Calculated properties

Formula  Symmetry  Functional  Result
hexagonal IrBa3  P63/mcm, No. 193  r2SCAN+rVV10  site moments (Ir) 0.03 μB
rhombohedral BiTlTe2  R-3m, No. 166  r2SCAN+rVV10  rms displacement at 298 K (Tl, c) 0.148 Å; rms displacement at 298 K (Tl, perpendicular to c) 0.153 Å; rms displacement at 298 K (Bi, c) 0.130 Å; rms displacement at 298 K (Bi, perpendicular to c) 0.115 Å; rms displacement at 298 K (Te, c) 0.111 Å; rms displacement at 298 K (Te, perpendicular to c) 0.104 Å
Sc2RhGa  Fm-3m  r2SCAN  states at the Fermi level 0.50 per eV per atom
tetragonal Cu2SrO2  I41/amd, No. 141  HSE06  lattice thermal conductivity in its best direction at 300 K by the Boltzmann equation in HSE06 2.44 W/(m K)